First-principles data

Compound  Symmetry  System  experiment  Method  Result
Co7 O12 Sb2  #5  -  -  r2SCAN+U  effective density of states in the valence band at 300 K 1.5e+20 cm^-3; energy separation to the next valence band of the same spin 0.00 eV; energy spacing ΔE between the α- and β-spin valence-band tops 0.46 eV
Ti2AuB2  Cmmm  -  -  r2SCAN meta-GGA  interband part of Im ε(ω) at a photon energy of 0.5 eV 45; interband part of Im ε(ω) at a photon energy of 0.75 eV 27; interband part of Im ε(ω) at a photon energy of 1 eV 23; interband part of Im ε(ω) at a photon energy of 1.25 eV 21; interband part of Im ε(ω) at a photon energy of 1.5 eV 18; interband part of Im ε(ω) at a photon energy of 2 eV 19
Al2 Ba1 Cu1  #166  -  -  r2SCAN meta-GGA  magnitude of the Cu quadrupole coupling constant 9.18 MHz; Cu NQR frequency ν_NQR (highest line) 4.59 MHz; electric field gradient V_zz at Al 1.94 ×10²¹ V/m²; quadrupole asymmetry parameter for aluminum 0.00; magnitude of the Al quadrupole coupling constant 6.88 MHz; Al NQR frequency ν_NQR (highest line) 2.07 MHz
SrV2O6 (strontium metavanadate)  #15  -  -  r2SCAN meta-GGA  maximum phonon wavenumber 1035 cm^-1; frequency of the highest longitudinal optical (LO) mode at the Γ point 1035 cm^-1; first moment of the normalized phonon density of states 385 cm^-1; Debye temperature from the mean lattice vibrational frequency 739 K; largest phonon band gap 90 cm^-1; zero-point energy (ZPE) 71.7 meV atom⁻¹
EuH2 (europium dihydride)  #62  (010) slab, thickness t = 5.4 Å  -  PBEsol+U+SOC  net spin moment 2.32 Bohr magnetons per atom
Ag1 Cu3  #12  -  -  r2SCAN meta-GGA  mean Bader basin volume V_Bader of Cu 12.2 Å^3; mean Bader basin volume V_Bader of Ag 15.4 Å^3
Co1 Ga1 Ni2 Y4  #25  -  -  GGA-PBEsol  average DOS within approximately ±0.4 eV of the Fermi level 0.871 states/eV per atom; mixing energy relative to Y4Co3Ga and Y4Ni3Ga in the Pmm2 structure 6.482 meV atom⁻¹
Al9 Mg1 Ni1  #194  -  -  r2SCAN meta-GGA  computed E_g 0.00 eV
SmIr3B  Pm-3m  +0.75% biaxial strain in the (001) plane  -  GGA-PBEsol  average DOS within approximately ±0.2 eV of the Fermi level 2.042 states/eV per atom; spin polarization around the Fermi energy 74.20 %; largest single-site spin moment (m_max) 5.136 Bohr magnetons; elastic strain energy 2.395 meV atom⁻¹; average in-plane stress (σ_xx + σ_yy)/2 (tensile > 0) 3.378 GPa
Pa1 S4 Tl4  #12  -  -  r2SCAN+rVV10  electron band mass 1.10 m0
SO2 (sulfur(IV) oxide)  #41  +2% axial strain in the [010] direction  -  GLLB-SC  orientationally averaged effective hole mass (harmonic average) 2.548 m0
Ge2 Ru2 Y1  #139  -  -  r2SCAN meta-GGA  bare plasma frequency ω_pl 4.35 eV; v_F,rms 5.58 ×10⁵ m/s; λ × ρ_0 15.2 ×10⁻¹⁶ Ω m²; minimum plasma energy ħω_p 3.78 eV; highest plasma frequency ω_p in any direction 5.29 eV; ρ × λ (best axis) 10.7 ×10⁻¹⁶ Ω m²
BC8 germanium  -  -  Ge (Fd-3m): shear modulus = 54.5 GPa (isotropic aggregate from single-crystal data), Young's modulus = 130.3 GPa (298 K, quasi-isotropic)  r2SCAN meta-GGA  shear modulus 51 GPa; E 122 GPa
C1 N1 Ta2  #123  -  -  r2SCAN meta-GGA  DOS at E_F with SOC 0.36 per eV per atom; cohesive energy with SOC 7.69 eV/atom
Ga2 Pd1 Pt3  #26  -  -  r2SCAN meta-GGA  mean Bader charge on palladium atoms -0.18 e; mean Bader charge on platinum atoms -0.53 e; mean Bader charge on gallium atoms 0.89 e
Al5 Ni1 (11-20) surface  #164  thickness t = 8.4 Å  -  HSE06 hybrid DFT  E_vac − E_F 3.97 eV